Simulation summary

When Fe replacing C in 4H-carborundum (position 2a, x/a = 0, y/b = 0, z/c = 0.19) is calculated with DD-RSH-CAM, the transition level above valence band (+3/+2) is 0.98 eV, the transition level below conduction band (+3/+2) is 2.38 eV, the transition level above valence band (+2/+1) is 1.60 eV, the transition level below conduction band (+2/+1) is 1.76 eV, the transition level above valence band (-1/-2) is 3.21 eV and the transition level below conduction band (-1/-2) is 0.14 eV. When Ge replacing Ta in tritantalum pentanitride (Ta3N5) (space group Cmcm) (8f site, fractional coordinates 0, 0.13, 0.56) is calculated with HSE06 hybrid DFT, the transition level above valence band (+3/+2) is 0.89 eV and the transition level below conduction band (+3/+2) is 1.35 eV. When the P-H pair (P_Si–H_i) in alpha-quartz silicon(IV) oxide is calculated with PBE0 (remark: the host may rearrange around P_Si–H_i(-2)), the transition level above valence band (0/-2) is 7.48 eV. When Ta replacing Hf in hafnium(IV) sulfide (HfS2) (space group Fd-3m) is calculated with HSE06 hybrid DFT (remark: further charges may be stable), the transition level above valence band (+1/0) is 1.43 eV and the transition level below conduction band (+1/0) is 0.00 eV. We ran r²SCAN with HSE06 band edges on Pb replacing Bi in BiLuO3 (space group Pnma) and found that its transition level above valence band (+1/0) is 0.85 eV, its transition level below conduction band (+1/0) is 3.10 eV, its transition level above valence band (0/-1) is 0.95 eV and its transition level below conduction band (0/-1) is 3.01 eV. When an O-site vacancy in brownmillerite-type C2A (Wyckoff position 8c at (0.01, 0.75, 0.24)) is calculated with HSE06 hybrid DFT (remark: further charges may be stable), the transition level above valence band (+2/+1) is 3.02 eV, the transition level below conduction band (+2/+1) is 2.33 eV, the transition level above valence band (+1/0) is 3.72 eV and the transition level below conduction band (+1/0) is 1.63 eV. When Mn replacing Bi in Ba2Bi2O7 (space group Imma) (Wyckoff site 4b, x = 0, y = 0, z = 0.5) is calculated with HSE06 hybrid DFT (remark: further charges may be stable), the transition level above valence band (+2/+1) is 0.61 eV, the transition level below conduction band (+2/+1) is 0.82 eV, the transition level above valence band (+1/0) is 0.98 eV and the transition level below conduction band (+1/0) is 0.46 eV. We ran HSE06 hybrid DFT on a nitrogen–silicon divacancy (V_N–V_Si) in sinoite (disilicon dinitride oxide) (remark: v_N–v_Si(-1) can rearrange into a lower defect; v_N–v_Si can rearrange into a lower defect) and found that its transition level above valence band (0/-1) is 1.96 eV and its transition level below conduction band (0/-1) is 4.64 eV. We ran r²SCAN+rVV10 with HSE06 band edges on antisite Tm on the Cs sublattice in CsTe3TmZn (space group Cmcm) (remark: further charges may be stable; 4f levels left out) and found that its transition level above valence band (+2/+1) is 1.23 eV, its transition level below conduction band (+2/+1) is 0.85 eV, its transition level above valence band (+1/0) is 1.59 eV and its transition level below conduction band (+1/0) is 0.49 eV. We ran r2SCAN meta-GGA on Au on Si's site next to interstitial Cr in diamond cubic Si (space group Fd-3m) and found that its transition level above valence band (+1/0) is 0.12 eV and its transition level above valence band (0/-1) is 0.83 eV. When interstitial O in O7SeTe2 (space group Pmn2_1) is calculated with HSE06 hybrid DFT, the transition level above valence band (0/-2) is 1.76 eV and the transition level below conduction band (0/-2) is 2.79 eV. When N replacing Te in ordered ZnTe0.25Se0.75 (space group R3m) is calculated with r²SCAN+rVV10 with HSE06 band edges, the transition level above valence band (0/-1) is 0.08 eV and the transition level below conduction band (0/-1) is 1.44 eV. When In vacancy in InAsS3 (space group Cmc21) is calculated with HSE06 hybrid DFT, the transition level above valence band (+3/+2) is 0.15 eV, the transition level below conduction band (+3/+2) is 1.35 eV, the transition level above valence band (+2/+1) is 0.52 eV, the transition level below conduction band (+2/+1) is 0.97 eV, the transition level above valence band (+1/-3) is 0.60 eV and the transition level below conduction band (+1/-3) is 0.89 eV. We ran r²SCAN+rVV10 with HSE06 band edges on N on O's site in TeSe3O (space group P1) (site 1a at 0.33 0.8 0.02) (remark: further charges may be stable) and found that its transition level above valence band (0/-1) is 0.27 eV and its transition level below conduction band (0/-1) is 1.57 eV. When a C interstitial in rutile titanium(IV) oxide is calculated with HSE06 hybrid DFT, the transition level above valence band (+4/+3) is 2.96 eV and the transition level below conduction band (+4/+3) is 0.45 eV. When Sn replacing In in In2Se4Te (space group I4/m) is calculated with r²SCAN+rVV10 with HSE06 band edges (remark: further charges may be stable), the transition level above valence band (+1/-1) is 1.44 eV and the transition level below conduction band (+1/-1) is 0.61 eV. When Ni replacing W in ordered W0.5Mo0.5S2 (space group Cmm2) is calculated with HSE06 hybrid DFT, the transition level above valence band (+1/0) is 0.05 eV, the transition level below conduction band (+1/0) is 1.48 eV, the transition level above valence band (0/-1) is 0.57 eV, the transition level below conduction band (0/-1) is 0.96 eV and the transition level above valence band (-1/-2) is 1.09 eV. We ran HSE06 hybrid DFT on a Cu-site vacancy in C6H5Cu2N5 (space group P2_1/c) (4e site (0.02, 0.07, 0.09)) and found that its transition level above valence band (+1/0) is 0.26 eV, its transition level below conduction band (+1/0) is 2.75 eV, its transition level above valence band (0/-1) is 0.90 eV and its transition level below conduction band (0/-1) is 2.10 eV. We ran HSE06 hybrid DFT on S on P's site in SrCa2P2 (space group P-3m1) and found that its transition level above valence band (+1/0) is 2.26 eV and its transition level below conduction band (+1/0) is 0.06 eV. We ran r2SCAN meta-GGA on the Na-H pair (Na_Mg–H_i) in magnesium monoxide (MgO) and found that its transition level above valence band (0/-2) is 4.59 eV. We ran HSE06 hybrid DFT on the Mg-Si pair (Mg_Hf–Si_Hf) in m-hafnium dioxide (remark: the host may rearrange around Mg_Hf–Si_Hf(+1); a lower state of Mg_Hf–Si_Hf(+1) may be missing; the host may rearrange around Mg_Hf–Si_Hf(0)) and found that its transition level above valence band (+1/0) is 0.73 eV and its transition level below conduction band (+1/0) is 4.96 eV. We ran DD-RSH-CAM on N replacing Se in ordered Mg0.25Hg0.25Zn0.5Se (space group I-42m) (remark: further charges may be stable) and found that its transition level above valence band (+1/-1) is 0.39 eV and its transition level below conduction band (+1/-1) is 2.13 eV. We ran r²SCAN+rVV10 with HSE06 band edges on N on Se's site in BiSe2 (space group C2/m) (site 4i at 0.42 0 0.04) and found that its transition level above valence band (0/-1) is 0.29 eV and its transition level below conduction band (0/-1) is 0.50 eV. When interstitial N in Mg3WN4 (space group Pmn21) is calculated with HSE06 hybrid DFT, the transition level above valence band (-1/-3) is 4.15 eV and the transition level below conduction band (-1/-3) is 0.68 eV. When N replacing O in melt-quenched amorphous O66.67Te33.33 (site average) is calculated with r2SCAN meta-GGA (remark: the same calculation in HSE06 failed its lab check; a learned potential made the glass), the transition level above valence band (+1/0) is 1.44 eV, the transition level above valence band (0/-1) is 0.64 eV and the transition level above valence band (+1/-1) is 1.04 eV. When Br replacing Se in Nb2Pd3Se8 (space group Pbam) (4h site at (0.07, 0.38, 0.5)) is calculated with HSE06 hybrid DFT (remark: further charges may be stable), the transition level above valence band (+1/0) is 0.86 eV and the transition level below conduction band (+1/0) is 0.14 eV. We ran DD-RSH-CAM on a W-site vacancy in calcium magnesium tungstate (Ca2MgWO6) (space group P2_1/c) (remark: further charges may be stable) and found that its transition level above valence band (+4/+2) is 1.82 eV, its transition level below conduction band (+4/+2) is 4.33 eV, its transition level above valence band (+2/0) is 3.24 eV, its transition level below conduction band (+2/0) is 2.91 eV, its transition level above valence band (0/-2) is 3.46 eV and its transition level below conduction band (0/-2) is 2.69 eV. We ran HSE06 hybrid DFT on F on Se's site in chalcopyrite AgGaSe2 (space group I-42d) and found that its transition level above valence band (+1/-1) is 1.26 eV and its transition level below conduction band (+1/-1) is 0.17 eV. When C replacing O in HLiO3PTl (space group C2) (Wyckoff position 4c at (0.14, 0.19, 0.27)) is calculated with HSE06 hybrid DFT, the transition level above valence band (+1/0) is 1.99 eV, the transition level below conduction band (+1/0) is 3.15 eV, the transition level above valence band (0/-1) is 2.41 eV, the transition level below conduction band (0/-1) is 2.73 eV, the transition level above valence band (-1/-2) is 3.37 eV and the transition level below conduction band (-1/-2) is 1.77 eV. When Li replacing Ge in germylpotassium (KGeH3) (space group P2_1/m) is calculated with r²SCAN with HSE06 band edges, the transition level above valence band (+1/-1) is 1.97 eV and the transition level below conduction band (+1/-1) is 1.15 eV. We ran DD-RSH-CAM on a S-site vacancy in Ag2BeS4Si (space group I-4) (remark: further charges may be stable) and found that its transition level above valence band (+2/0) is 1.16 eV, its transition level below conduction band (+2/0) is 2.76 eV, its transition level above valence band (0/-1) is 3.32 eV, its transition level below conduction band (0/-1) is 0.61 eV, its transition level above valence band (-1/-2) is 3.46 eV and its transition level below conduction band (-1/-2) is 0.47 eV. When O replacing F in calcium difluoride (CaF2) (space group Fm-3m) is calculated with HSE06 hybrid DFT (remark: the host may rearrange around O_F(+1)), the transition level above valence band (+1/0) is 2.19 eV and the transition level below conduction band (+1/0) is 7.27 eV.